1. SrGa2 (P6/mmm): r2SCAN formation energy per atom -0.60 eV per atom
2. CsLaRh4As4 (P4/mmm, No. 123): PBEsol formation energy per atom -0.75 eV per atom
3. TaW (P2/m, No. 10): PBE formation energy per atom -0.05 eV per atom
4. SmGa3Al (I-4m2, No. 119): r2SCAN formation energy per atom -0.46 eV per atom
5. AgAu3 (I4/mmm, No. 139): r2SCAN formation energy per atom -0.06 eV per atom
6. Ba18Dy7Ga5O36 (P-3): HSE06 formation energy per atom -2.80 eV per atom
7. Lu(TeO3)F (P21/m): r2SCAN formation energy per atom -2.63 eV per atom
8. LiSi2As3 (Cc): r2SCAN formation energy per atom -0.27 eV per atom
9. RbI2 (P-1, No. 2): rev-vdW-DF2 formation energy per atom -1.00 eV per atom
10. half-Heusler TiPdSn: r²SCAN+rVV10 formation energy per atom -0.64 eV per atom
11. AgPaSe3 (Cmc21, No. 36): r²SCAN+D4 formation energy per atom -1.10 eV per atom
12. ordered CaTe0.75S0.25 (Pm-3m, No. 221): PBEsol formation energy per atom -1.71 eV per atom